Ba2TiO4 (I4/mmm) was studied in CHGNet 0.3.0 (machine-learned potential), where its unit cell volume equals 222.1 Å³ and its number of formula units Z equals 2. C15 HoIr2 was studied in revTPSS, where its conventional cell volume (Z = 8) equals 417.1 Å³ and its volume per atom equals 17.38 Å³. Within DFT (r2SCAN), Mg6Pd5HfBr36 (P321) is found to have a unit-cell volume (48 atoms) of 1409 Å³. Sr2SeS (R-3m) was studied in hybrid DFT (HSE06), where its unit-cell volume (hexagonal axes) equals 349.7 Å³ and its number of formula units Z equals 3. Within DFT (r2SCAN), LuCo (Pm-3m) is found to have a unit cell volume (2 atoms) of 35.48 Å³. Ba4AgPbP (P4/mmm) was studied in DFT (r2SCAN), where its volume of the conventional unit cell equals 263.2 Å³, its number of atoms in the cell equals 7 and its volume per atom equals 37.60 Å³. AgZnAlSe3 (Cc) was studied in DFT (r2SCAN), where its unit cell volume equals 576.5 Å³, its number of formula units Z equals 4 and its volume per atom equals 24.02 Å³. Zr2Fe2Ni5 (C2/m) was studied in DFT (r2SCAN), where its unit cell volume equals 235.6 Å³ and its number of formula units Z equals 2. Within DFT (r2SCAN), Li4Sm3Ge4 (Immm) is found to have a cell volume (22 atoms) of 430.8 Å³ and a volume per atom of 19.58 Å³. Within DFT (r2SCAN), Ag2Ga2STe3 (C2) is found to have a cell volume of 449.6 Å³, a number of formula units Z of 2 and a volume per atom of 28.10 Å³. CoPdAu2Sn4 (C2/m) was studied in DFT (PBEsol), where its cell volume (Z = 2) equals 318.6 Å³. Within rVV10, H2HgF4 (C2/m) is found to have a unit cell volume (14 atoms) of 166.9 Å³. RbNaIn2Si2 (P4mm) was studied in vdW-DF2, where its unit cell volume (6 atoms) equals 191.2 Å³ and its volume per atom equals 31.87 Å³. Within MS0, La2AsTe (P63/mmc) is found to have a unit cell volume (8 atoms) of 255.3 Å³. Ba3Ca (Fm-3m) was studied in AM05, where its unit-cell volume (16 atoms) equals 881.2 Å³. Within DFT (r2SCAN), MgCuZn3 (Cmcm) is found to have a unit-cell volume (Z = 4) of 307.2 Å³.